Calculated properties

formula, symmetry, method, result
Al5N3O3, "Pmm2, No. 25", SOGGA, conventional cell volume 124.4 Å³; number of atoms in the cell 11
Tl3ThF7, "Cm, No. 8", r2SCAN, unit cell volume 458.3 Å³; number of atoms in the cell 22
Ag2NbO3, "P21/c, No. 14", r2SCAN+rVV10, volume of the conventional unit cell 334.1 Å³; number of atoms in the cell 24
Be10Ge3Te16, "P-43n, No. 218", r2SCAN+rVV10, unit cell volume 1476 Å³; number of formula units Z 2
CuMnF6, P2/c, r2SCAN, unit cell volume 185.8 Å³; number of atoms in the cell 16
Rb4Hf4Ge3O16, Pba2, r2SCANh, unit-cell volume 1098 Å³; number of formula units Z 2; volume per atom 20.34 Å³
In5NAs2Sb2, "R3m, No. 160", PBEsol, "unit cell volume (hexagonal axes, 30 atoms) 836.9 Å³; volume per atom 27.90 Å³"
ZrIn3, "I4/mmm, No. 139", r2SCAN+rVV10, unit-cell volume 176.6 Å³; number of atoms in the cell 8